Computed values

Calculations on LuVO3 perovskite with HSE06 yield a calculated density of 8.32 g cm⁻³.